* KRuF6 (No. 166): r2SCAN average QTAIM atomic volume of K 19.2 Å3, average QTAIM atomic volume of Ru 9.3 Å3, average QTAIM atomic volume of F 15.1 Å3
* SrTiIrO6 (P312): r2SCAN average QTAIM atomic volume of Sr 17.6 Å3, average QTAIM atomic volume of Ti 6.9 Å3, average QTAIM atomic volume of Ir 10.7 Å3, average QTAIM atomic volume of O 14.8 Å3
* Zr2TaRh (No. 123): r2SCAN average QTAIM atomic volume of Zr 14.9 Å3, average QTAIM atomic volume of Ta 23.7 Å3, average QTAIM atomic volume of Rh 22.2 Å3
* CeEuCoH6 (No. 216): r2SCAN average QTAIM atomic volume of Ce 20.2 Å3, average QTAIM atomic volume of Eu 18.4 Å3, average QTAIM atomic volume of Co 10.9 Å3, average QTAIM atomic volume of H 7.6 Å3